DFT results

With r²SCAN, we obtain for Ba3Au4Ge4 [Immm] an elastic constant (C11) of 106 GPa, an elastic constant (C12) of 38.5 GPa, an elastic constant (C13) of 44.3 GPa, an elastic constant (C22) of 80.1 GPa, an elastic constant (C23) of 48.3 GPa and an elastic constant (C33) of 102 GPa.
Calculations on SnGa6La2 [P-3m1] with r²SCAN yield an elastic constant (C11) of 110 GPa, an elastic constant (C12) of 48.4 GPa, an elastic constant (C13) of 40.8 GPa, an elastic constant (C33) of 136 GPa, an elastic constant (C44) of 42.1 GPa and an elastic constant (C14) of -9.2 GPa.
With r2SCAN+rVV10, we obtain for In2AuCuTe4 [I-4] an elastic constant (C11) of 67.0 GPa, an elastic constant (C12) of 44.7 GPa, an elastic constant (C13) of 44.5 GPa, an elastic constant (C33) of 66.2 GPa, an elastic constant (C44) of 24.9 GPa and an elastic constant (C66) of 25.6 GPa.
Calculations on C9H14Br2O2 [P-1] with r2SCAN+rVV10 yield an elastic constant (C11) of 20.8 GPa, an elastic constant (C12) of 6.0 GPa, an elastic constant (C13) of 7.7 GPa, an elastic constant (C22) of 20.1 GPa, an elastic constant (C23) of 6.6 GPa and an elastic constant (C33) of 21.4 GPa.
Calculations on Al2Pd8Mn [C2/m] with r²SCAN yield an elastic constant (C44) of 60.9 GPa, an elastic constant (C55) of 28.6 GPa, an elastic constant (C66) of 75.5 GPa, an elastic constant (C15) of -18.8 GPa, an elastic constant (C25) of 15.4 GPa and an elastic constant (C35) of 8.6 GPa.
With r2SCAN+rVV10, we obtain for C11H10N2O [Cc] an elastic constant (C44) of 4.0 GPa, an elastic constant (C55) of 3.1 GPa, an elastic constant (C66) of 11.6 GPa, an elastic constant (C15) of -3.2 GPa, an elastic constant (C25) of -1.0 GPa and an elastic constant (C35) of 0.0 GPa.
Calculations on Nb2FeSe6 [C2/m] with r2SCAN+rVV10 yield an elastic constant (C44) of 13.4 GPa, an elastic constant (C55) of 13.1 GPa, an elastic constant (C66) of 10.1 GPa, an elastic constant (C15) of 2.9 GPa, an elastic constant (C25) of 3.0 GPa and an elastic constant (C35) of 11.7 GPa.
With r²SCAN, we obtain for Sc8CSe3S4 [R-3m] an elastic constant (C11) of 183 GPa, an elastic constant (C12) of 54.7 GPa, an elastic constant (C13) of 63.5 GPa, an elastic constant (C33) of 176 GPa, an elastic constant (C44) of 77.2 GPa and an elastic constant (C14) of -16.8 GPa.
With r²SCAN, we obtain for Pt4Mg2Si3 [Cmce] an elastic constant (C11) of 253 GPa, an elastic constant (C12) of 105 GPa, an elastic constant (C13) of 136 GPa, an elastic constant (C22) of 212 GPa, an elastic constant (C23) of 162 GPa and an elastic constant (C33) of 254 GPa.
Calculations on GaKAs2O7 [P-1] with r²SCAN yield an elastic constant (C11) of 128 GPa, an elastic constant (C12) of 44.4 GPa, an elastic constant (C13) of 18.7 GPa, an elastic constant (C22) of 122 GPa, an elastic constant (C23) of 24.2 GPa and an elastic constant (C33) of 94.2 GPa.
Calculations on distorted perovskite calcium hafnium sulfide with r²SCAN yield an elastic constant (C44) of 30.4 GPa, an elastic constant (C55) of 52.7 GPa and an elastic constant (C66) of 49.0 GPa.
With r²SCAN, we obtain for Ga5CoY3 [P-62m] an elastic constant (C11) of 154 GPa, an elastic constant (C12) of 45.8 GPa, an elastic constant (C13) of 61.6 GPa, an elastic constant (C33) of 168 GPa and an elastic constant (C44) of 83.5 GPa.
With r²SCAN, we obtain for NaCuSO4F [C2/c] an elastic constant (C11) of 68.8 GPa, an elastic constant (C12) of 30.0 GPa, an elastic constant (C13) of 24.1 GPa, an elastic constant (C22) of 161 GPa, an elastic constant (C23) of 40.4 GPa and an elastic constant (C33) of 125 GPa.
With r²SCAN, we obtain for Ni4ZnSb [C2/m] an elastic constant (C46) of -16.3 GPa.
Calculations on ordered Sn0.5Ge0.5O2 [Cmmm] with r²SCAN yield an elastic constant (C44) of 84.4 GPa, an elastic constant (C55) of 163 GPa and an elastic constant (C66) of 54.3 GPa.
With r²SCAN, we obtain for Sc2VC2 [C2/c] an elastic constant (C46) of 11.1 GPa.
Calculations on Rh4Mg4Ca5 [I4/m] with r²SCAN yield an elastic constant (C16) of 5.2 GPa.
Calculations on Ta2Zn4O9 [P-1] with r²SCAN yield an elastic constant (C44) of 52.8 GPa, an elastic constant (C55) of 66.2 GPa, an elastic constant (C66) of 61.8 GPa, an elastic constant (C14) of 13.3 GPa, an elastic constant (C15) of 17.0 GPa and an elastic constant (C16) of -3.4 GPa.
Calculations on Ni2SbO3 [P-1] with r2SCAN+U yield an elastic constant (C45) of -3.3 GPa, an elastic constant (C46) of -10.5 GPa and an elastic constant (C56) of -8.0 GPa.
Calculations on Fe5V4Ta [P4/mmm] with r²SCAN yield an elastic constant (C11) of 237 GPa, an elastic constant (C12) of 63.0 GPa, an elastic constant (C13) of 78.4 GPa, an elastic constant (C33) of 231 GPa, an elastic constant (C44) of 91.1 GPa and an elastic constant (C66) of 84.8 GPa.
With r²SCAN, we obtain for La2GaGe [Amm2] an elastic constant (C11) of 113 GPa, an elastic constant (C12) of 35.0 GPa, an elastic constant (C13) of 25.7 GPa, an elastic constant (C22) of 106 GPa, an elastic constant (C23) of 40.3 GPa and an elastic constant (C33) of 114 GPa.
Calculations on BaGe(BO3)2 [R-3] with r²SCAN yield an elastic constant (C11) of 288 GPa, an elastic constant (C12) of 80.4 GPa, an elastic constant (C13) of 88.0 GPa, an elastic constant (C33) of 118 GPa, an elastic constant (C44) of 36.0 GPa and an elastic constant (C14) of 15.2 GPa.
With r²SCAN, we obtain for K3NdP2O8 [P21/m] an elastic constant (C11) of 91.3 GPa, an elastic constant (C12) of 27.9 GPa, an elastic constant (C13) of 34.3 GPa, an elastic constant (C22) of 104 GPa, an elastic constant (C23) of 35.9 GPa and an elastic constant (C33) of 142 GPa.
Calculations on Bi4Ru [P4/nbm] with r2SCAN+rVV10 yield an elastic constant (C11) of 148 GPa, an elastic constant (C12) of 52.0 GPa, an elastic constant (C13) of 41.4 GPa, an elastic constant (C33) of 86.2 GPa, an elastic constant (C44) of 12.3 GPa and an elastic constant (C66) of 45.6 GPa.